Computed values

compound, space group, theory, remark, result
monoclinic C4H8N2S2, "C2/c, monoclinic", r2SCAN+D4, -, unit cell volume 602.9 Å³; number of formula units Z 4
monoclinic Sr2In3Sn2, "C2/m, monoclinic", r2SCAN meta-GGA, -, unit cell volume (Z = 2) 425.3 Å³
tetragonal Li2GeN2, "I4/mmm, tetragonal", AM05, -, unit cell volume 151.1 Å³; number of atoms in the cell 10; volume per atom 15.11 Å³
rhombohedral Li2Ca5, "R-3m, rhombohedral", r2SCAN+rVV10, -, unit cell volume (hexagonal axes) 789.8 Å³; number of formula units Z 3
Li2CoS2, I212121, GGA-PBEsol, -, unit cell volume 318.4 Å³; number of atoms in the cell 20
NaLaSe2, R-3m, r2SCAN+rVV10, -, "unit cell volume (hexagonal axes, 12 atoms) 335.9 Å³"
tetragonal Ag2WTe4, "I-42m, tetragonal", r2SCAN+rVV10, -, unit cell volume (Z = 2) 436.4 Å³; volume per atom 31.17 Å³
tetragonal RuCuAl4, "P4/mmm, tetragonal", GGA-PBEsol, -, unit cell volume (Z = 1) 97.77 Å³
rhombohedral RaSrSe2, "R-3m, rhombohedral", r2SCAN+rVV10, -, unit cell volume (hexagonal axes) 416.5 Å³; number of atoms in the cell 12
orthorhombic MgPbPAs, "I2_12_12_1, orthorhombic", PET-MAD-S 1.6+D3(BJ) (machine-learned potential), -, unit cell volume 438.7 Å³; number of atoms in the cell 16
MoNi5Cu2, I4/mmm, r2SCAN meta-GGA, -, unit cell volume 180.2 Å³; number of formula units Z 2; volume per atom 11.26 Å³
trigonal Mg3Lu2Sc, "P-3m1, trigonal", GGA-PBEsol, -, unit cell volume 144.8 Å³; number of atoms in the cell 6
Mn3S2Te, P3m1, GGA-PBE, not the ground state, unit cell volume 149.8 Å³; number of atoms in the cell 6
Na2MnC2O6, P21/c, PBE+U, -, unit cell volume (Z = 2) 286.9 Å³; volume per atom 13.04 Å³
tetragonal BaPtIrGa2, "I-4m2, tetragonal", MACE-MPA-0 (machine-learned potential), -, unit cell volume (10 atoms) 214.1 Å³
diamond cubic Si, -, GGA-PBEsol, -, unit cell volume 161.0 Å³; number of atoms in the cell 8